We ran GGA-PBEsol on AgHg2Sb (Amm2, #38) and found that its crystallographic density Dx is 9.689 g/cc, its mean nearest-neighbour distance is 2.752 Å, its length of lattice vector a is 5.228 Å, its b-axis length is 4.941 Å, its c-axis length is 8.370 Å and its Hg-site bond distance averaged over the first neighbor shell is 3.230 Å.
We ran r²SCAN on Ag3YS3 (R-3, #148) and found that its effective LO phonon energy ħω_LO is 23 meV.
When IrCu2O4 (P2/m, #10) is calculated with r²SCAN, the crystallographic density Dx is 8.25 g/cc, the signed distance to the hull of all other phases (positive above) is 101 meV atom⁻¹, the crystal binding energy relative to isolated atoms is 4.50 eV atom⁻¹ and the N(EF) is 0.26 per eV per atom.
We ran r²SCAN on the (001) face of ZnAu2AgMg2Sc2 (P-4m2, #115) (AgAu-terminated, with ScMg beneath) and found that its work function Φ is 4.24 eV.
We ran BEEF-vdW on YNaTe4O10 (P4_2/nbc, #133) and found that its calculated minimum direct band gap is 3.21 eV.
We ran r²SCAN on CoV6Si (Pm-3, #200) and found that its vanadium 3d density of states at the Fermi energy per eV per vanadium atom is 1.36, its cobalt 3d density of states at the Fermi energy per eV per cobalt atom is 0.82 and its silicon 3p density of states at the Fermi energy per eV per silicon atom is 0.17.
When a-(La2O3)0.695(ZrO2)0.305 is calculated with r²SCAN+rVV10 (remark: a learned potential made the glass), the mass density ρm is 6.16 g/cc.
We ran r²SCAN on OsLa3O8 (P-1, #2) and found that its average Bader volume of La is 18.0 Å3, its average Bader volume of Os is 9.4 Å3 and its average Bader volume of O is 13.0 Å3.